First-principles data

With r²SCAN with HSE06 band edges, we obtain for Mg_i in β-magnesium molybdate (remark: further charges may be stable) a number of unpaired spins in charge state +2 of 0.00 and a number of unpaired spins in charge state +1 of 1.

With r²SCAN with HSE06 band edges, we obtain for Se on Al's site in Al2Se3 in Cc (site 4a at 0 0.07 0) (remark: further charges may be stable) a number of unpaired spins in charge state 0 of 1, a number of unpaired spins in charge state -1 of 0.00 and a number of unpaired spins in charge state -3 of 0.00.

Calculations on Se_i in cubic MgSe8Zn7 in No. 216 with r²SCAN with HSE06 band edges yield a number of unpaired spins in charge state +2 of 0.00, a number of unpaired spins in charge state +1 of 1 and a number of unpaired spins in charge state 0 of 0.00.

Calculations on V_Ca in orthorhombic Ca2HfO4 in No. 55 with r²SCAN with HSE06 band edges yield a number of unpaired spins in charge state +2 of 0.00, a number of unpaired spins in charge state +1 of 1, a number of unpaired spins in charge state 0 of 0.00, a number of unpaired spins in charge state -1 of 1 and a number of unpaired spins in charge state -2 of 0.00.

Calculations on Sc_V in monoclinic O8ScSe2V in No. 14 with r²SCAN with HSE06 band edges (remark: further charges may be stable) yield a number of unpaired spins in charge state 0 of 0.00, a number of unpaired spins in charge state -2 of 0.00 and a number of unpaired spins in charge state -3 of 1.

With r²SCAN with HSE06 band edges, we obtain for Mo_V in monoclinic aluminum vanadate in No. 12 (remark: further charges may be stable) a number of unpaired spins in charge state +1 of 0.00 and a number of unpaired spins in charge state 0 of 1.

Calculations on V_O in orthorhombic O6Pt3Zn in No. 65 (8p site (0.21, 0.37, 0)) with r²SCAN with HSE06 band edges (remark: further charges may be stable) yield a number of unpaired spins in charge state 0 of 0.00 and a number of unpaired spins in charge state -1 of 1.

Calculations on N on O's site in SrBe3O4 in P-62c (site 6g at 0.33 0 0) with r²SCAN with HSE06 band edges yield a number of unpaired spins in charge state +2 of 1, a number of unpaired spins in charge state 0 of 1 and a number of unpaired spins in charge state -1 of 0.00.

With r²SCAN with HSE06 band edges, we obtain for Pb_Bi in mullite-type Al4Bi2O9 a number of unpaired spins in charge state +1 of 0.00, a number of unpaired spins in charge state 0 of 1 and a number of unpaired spins in charge state -1 of 0.00.

With r²SCAN with HSE06 band edges, we obtain for V_S in hexagonal Ag5KS3 in No. 190 (6h position, fractional coordinates 0.09, 0.87, 0.25) (remark: further charges may be stable) a number of unpaired spins in charge state +1 of 1 and a number of unpaired spins in charge state 0 of 0.00.

With r²SCAN with HSE06 band edges, we obtain for C on N's site in Mg2SnGeN4 in Pmn21 (site 4b at 0.23 0.82 0.11) (remark: further charges may be stable) a number of unpaired spins in charge state +3 of 0.00, a number of unpaired spins in charge state 0 of 1 and a number of unpaired spins in charge state -1 of 0.00.

With r²SCAN with HSE06 band edges, we obtain for O vacancy in GaAl3O6 in R-3 (site 18f at 0.0 0.31 0.13) (remark: further charges may be stable) a number of unpaired spins in charge state +2 of 0.00, a number of unpaired spins in charge state +1 of 1 and a number of unpaired spins in charge state 0 of 0.00.

Calculations on Ge vacancy in BaCu2GeS4 in P3121 with r²SCAN with HSE06 band edges yield a number of unpaired spins in charge state +1 of 1, a number of unpaired spins in charge state 0 of 0.00, a number of unpaired spins in charge state -2 of 0.00, a number of unpaired spins in charge state -3 of 1 and a number of unpaired spins in charge state -4 of 0.00.

With r²SCAN+rVV10 with HSE06 band edges, we obtain for As_Se in hexagonal cadmium selenide in No. 186 (site 2a: 0 0 0.19) (remark: further charges may be stable) a number of unpaired spins in charge state 0 of 1 and a number of unpaired spins in charge state -1 of 0.00.

With r²SCAN+rVV10 with HSE06 band edges, we obtain for Li on Mg's site in MgCdZn2Se4 in I-42m (remark: further charges may be stable) a number of unpaired spins in charge state 0 of 1 and a number of unpaired spins in charge state -1 of 0.00.

With r²SCAN with HSE06 band edges, we obtain for C_O in tetragonal yttrium oxyfluoride in No. 129 a number of unpaired spins in charge state +4 of 0.00, a number of unpaired spins in charge state +2 of 2, a number of unpaired spins in charge state +1 of 1, a number of unpaired spins in charge state 0 of 0.00, a number of unpaired spins in charge state -1 of 1 and a number of unpaired spins in charge state -2 of 0.00.

Calculations on F_O in tetragonal zircon bismuth vanadate with r²SCAN with HSE06 band edges (remark: further charges may be stable) yield a number of unpaired spins in charge state +1 of 0.00 and a number of unpaired spins in charge state 0 of 1.

With r²SCAN+rVV10 with HSE06 band edges, we obtain for S vacancy in Zn4(P2S6)3 in C2/m (site 4i at 0.4 0 0.12) (remark: further charges may be stable; From another starting structure this defect rearranged the whole cell, so a lower form exists, its energies are upper limits, and its levels may be wrong) a number of unpaired spins in charge state 0 of 0.00, a number of unpaired spins in charge state -1 of 1 and a number of unpaired spins in charge state -2 of 0.00.

With r²SCAN+rVV10 with HSE06 band edges, we obtain for Ni_Bi in rhombohedral potassium bismuth sulfide in No. 166 (remark: further charges may be stable) a number of unpaired spins in charge state +3 of 0.00, a number of unpaired spins in charge state +2 of 1, a number of unpaired spins in charge state 0 of 1 and a number of unpaired spins in charge state -1 of 2.

With r²SCAN with HSE06 band edges, we obtain for V_O in monoclinic Al2La4O9 in No. 14 (atomic position 4e: 0.43, 0, 0.11) (remark: further charges may be stable) a number of unpaired spins in charge state +2 of 0.00, a number of unpaired spins in charge state +1 of 1 and a number of unpaired spins in charge state 0 of 0.00.

Calculations on Al on Ca's site in Ca3Al2N4 in C2/c (site 4e at 0 0.1 0.25) with r²SCAN with HSE06 band edges yield a number of unpaired spins in charge state +1 of 0.00, a number of unpaired spins in charge state 0 of 1 and a number of unpaired spins in charge state -1 of 0.00.

Calculations on Co_In in monoclinic In2O7Ti2 in No. 12 with r²SCAN with HSE06 band edges (remark: further charges may be stable) yield a number of unpaired spins in charge state +2 of 2, a number of unpaired spins in charge state 0 of 4 and a number of unpaired spins in charge state -1 of 3.

Calculations on V_Ti in tetragonal F2O3Sr2Ti in No. 129 with r²SCAN with HSE06 band edges yield a number of unpaired spins in charge state +2 of 0.00, a number of unpaired spins in charge state +1 of 1, a number of unpaired spins in charge state 0 of 0.00, a number of unpaired spins in charge state -1 of 1, a number of unpaired spins in charge state -2 of 0.00 and a number of unpaired spins in charge state -3 of 1.

With r²SCAN+rVV10 with HSE06 band edges, we obtain for Zn on Bi's site in Ba2ZnBi2 in Ibam a number of unpaired spins in charge state 0 of 1 and a number of unpaired spins in charge state -1 of 0.00.